1. magnesium germanium phosphide (001) (I4̄2d)/beryllium telluride (100) (F4̄3m) interface, coincidence cell 2: r2SCAN+rVV10 with dielectric-dependent hybrid r2SCAN band edges (remark: not checked against measurements) valence offset (film less substrate) -0.70 eV, conduction offset (film less substrate) -1.16 eV
2. MgH2Se2O8 (space group P21/c): r2SCAN shifted to the HSE06 gap refractive index at long wavelengths 1.64, electronic permittivity 2.69, refractive index at 589 nm 1.66, birefringence at long wavelengths 0.039, birefringence at 589 nm 0.040, Abbe number 56
3. cubic Ca-Mg-Zn-Al compound CaMgZnAl (space group F4̄3m): DFT-r2SCAN unscreened plasma energy of free electrons 6.00 eV, lowest plasmon 12.33 eV, plasmonic quality −ε1/ε2 at 633 nm 0.82, sunlight absorbed by an opaque piece 31 %, daylight through a 10 nm film 25 %, mean interband ε2 from 800 to 2500 nm 31
4. eight-layer shifted hexagonal perovskite Ba₈CoNb₆O₂₄: r2SCAN+U magnetisation 0.063 T
5. orthorhombic sodium palladium oxide Na₂PdO₂ (space group Immm), native palladium interstitial: DD-RSH-CAM (remark: further charges may be stable) transition level above valence band (+1/0) 1.54 eV, transition level below conduction band (+1/0) 3.32 eV
6. BaEu2ZnO5 (space group Pnma): DFT-r2SCAN rms displacement along one axis at 0 K (Ba) 0.039 Å, rms displacement along one axis at 0 K (Eu) 0.030 Å, rms displacement along one axis at 0 K (Zn) 0.040 Å, rms displacement along one axis at 0 K (O) 0.062 Å
7. perovskite NaSbO₃: DFT-r2SCAN elastic constant (C11) 298 GPa, elastic constant (C12) 69.6 GPa, elastic constant (C13) 108 GPa, elastic constant (C22) 329 GPa, elastic constant (C23) 53.1 GPa, elastic constant (C33) 265 GPa
8. monoclinic AgSnO(AsO₄) (space group C2/c): DFT-HSE06 electronic permittivity 3.57, refractive index 1.89, birefringence 0.049, reflectance below the gap 0.095, electronic polarisability 11.6 Å³ per formula unit
9. cubic Co-Ag-Al compound CoAgAl₂(110) slab (space group Fm3̄m), 4.2 Å film: DFT-PBEsol density of states within about 0.2 eV of the Fermi level 0.863 states/eV per atom
10. monoclinic cobalt nickel indium antimonide CoNiInSb(100) slab (space group P2₁), 14.6 Å film: DFT (LDA) (remark: doubtful: it includes the strain energy of another functional's geometry) surface energy 0.91 J/m2
11. trigonal rubidium indium uranium bromide RbInUBr₆ (space group P3̄1c): r2SCAN+U energy of formation -1.53 eV/atom
12. tetragonal V-W-Mo compound V₆WMo (space group P4/mmm): LAK calculated band gap 0.00 eV
13. orthorhombic gallium oxide GaO (space group Imm2): DFT-r2SCAN powder d 2.62 pm/V, largest d with pump and harmonic polarised alike 3.47 pm/V, Miller ratio 0.088 pm/V
14. monoclinic Ca₂SiS₄ (space group P2₁/m): DFT-r2SCAN calculated least direct gap 3.19 eV
15. tetragonal Ti-Hf-Rh compound Ti₂HfRh₃ (space group P4/mmm): DFT-HSE06 volume 15.5 Å³/atom
16. a-Sn-In-Zn-O (cation ratio Sn:In:Zn = 50:25:25): r2SCAN+rVV10 (remark: a learned potential made the glass) harmonic heat capacity (500 K) 0.453 J/(g K), harmonic heat capacity (600 K) 0.466 J/(g K)
17. orthorhombic Ba₃TeSe₂ (space group Immm): r2SCAN+rVV10 mean Bader basin volume (Ba) 29.0 Å³, mean Bader basin volume (Te) 53.3 Å³, mean Bader basin volume (Se) 45.1 Å³
18. triclinic zirconium titanium oxide ZrTiO₄ (space group P1): DFT-r2SCAN largest shear thickness coupling k2 3.4 %, largest clamped film e31f 1.12 C/m², largest harvesting figure 4.7 GPa
19. triclinic CaZrGeO₅ (space group P1̄), germanium-on-zirconium antisite, site 1a at 0 0 0: r2SCAN with HSE06 band edges (remark: further charges may be stable) emission width at 300 K (electron capture at charge +1) 0.73 eV
20. BiSbBr6 (space group C2): r2SCAN+rVV10 calculated least direct gap 2.55 eV, calculated band gap with spin-orbit coupling 1.97 eV
21. orthorhombic rubidium gold selenide RbAuSe (space group Cmcm): WC (remark: doubtful: it includes the strain energy of another functional's geometry) energy of formation -0.68 eV/atom
22. orthorhombic Ca₅Sb₂As₂ (space group Cmce): DFT-HSE06 calculated least direct gap 1.09 eV, calculated band gap with spin-orbit coupling 0.74 eV, calculated least direct gap with spin-orbit coupling 1.07 eV
23. MgHfPtCu (space group F-43m): DFT-r2SCAN mean Bader basin volume (Mg) 5.4 Å³, mean Bader basin volume (Hf) 13.7 Å³, mean Bader basin volume (Pt) 28.5 Å³, mean Bader basin volume (Cu) 17.9 Å³
24. orthorhombic Ag₃SbSe₄ (space group Pmn2₁), chromium on the antimony site, in the growth that favours it most: r2SCAN+rVV10 with HSE06 band edges formation energy with Fermi level at valence band top (charge +1) 1.19 eV, formation energy with Fermi level at valence band top (charge 0) 1.25 eV, formation energy with Fermi level at valence band top (charge -1) 1.83 eV